Calculated properties

formula & symmetry & case & functional & remark & result \\
\hline
Sn4As3S & Cmmm & Pb substituting for Sn (next to 5 As and 1 S), 1 in 16 & r2SCAN+rVV10 & - & DOS within ~0.4 eV of E$_{F}$ 0.384 states/eV per atom \\
KNiAsO$_{4}$ & No. 148 & - & r2SCAN+U & - & hull distance 0.0 meV/atom; calculated density 3.81 g cm⁻³ \\
ZnTe & F-43m & S on Te's site, in the growth that favours it most & r2SCAN+rVV10 with HSE06 band edges & - & ΔH$_{f}$ (E$_{F}$ = E$_{VBM}$ + E$_{g}$/2) 0.42 eV \\
Y$_{2}$NICl$_{2}$ & No. 12 & - & diffusion Monte Carlo on cohesion (with LDA's fixed nodes, against r2SCAN+rVV10) & - & DMC correction to the cohesive energy -0.03 eV atom⁻¹ \\
HgZn3S2Se2 & Pm & +3% uniaxial strain along [100] & PBEsol & - & cell volume per atom 22.5 Å^3/atom \\
TlIn$_{2}$GaF$_{6}$ & No. 148 & - & r²SCAN & - & conduction-band effective mass 0.54 m0 \\
dicobalt phosphide (Co$_{2}$P) & No. 225 & (331) facet, spin-restricted & r²SCAN & - & specific surface energy 2.36 J m⁻² \\
CsMo3As3 & P63/m & (13-40) surface & r²SCAN & perhaps lowered by a distortion & specific surface energy 0.04 J m⁻² \\